First-principles data

NaCs₃S₄ (space group Immm) by DFT-HSE06 => conventional cell volume 565.1 Å³, number of formula units Z 2
RuCa₃LiO₆ (space group R3̄c) by DFT-r2SCAN => unit cell volume (hexagonal axes) 786.7 Å³, number of atoms in the cell 66
TiTbO₃Br (space group C2/m) by DFT-HSE06 => unit cell volume (Z = 4) 380.6 Å³, volume per atom 15.86 Å³
Zn₂Cd₃MgO₆ (space group P3m1) by DFT-PBE => unit cell volume 350.6 Å³, number of formula units Z 2, volume per atom 14.61 Å³
Al₆Ru₅Ge (space group Immm) by DFT-r2SCAN => volume of the conventional unit cell (Z = 2) 324.5 Å³, volume per atom 13.52 Å³
NaSb (space group P21/c) by DFT-PBEsol => cell volume V (16 atoms) 465.9 Å³
TiHfPb₂O₆ (space group I4/m) by MACE-MPA-0 (machine-learned potential) => volume of the conventional unit cell 267.1 Å³, number of formula units Z 2
KF (space group Fm-3m) by r2SCAN, at 300 K with vibrations => unit cell volume (8 atoms) 155.2 Å³, volume per atom 19.40 Å³
PtPdAsI (space group P3m1) by SevenNet-0 (machine-learned potential) => unit cell volume 85.41 Å³, number of atoms in the cell 4, volume per atom 21.35 Å³
Ta₂SiTe₄ (space group P2₁/c) by r2SCAN+rVV10 => unit-cell volume (Z = 4) 720.4 Å³
Pb2V2O5(SeO3)2 (space group P-1) by BLYP => unit cell volume (Z = 2) 539.2 Å³
Mg30SnSe32 (space group Pm-3m) by r2SCAN+rVV10 => cell volume V 1308 Å³, number of formula units Z 1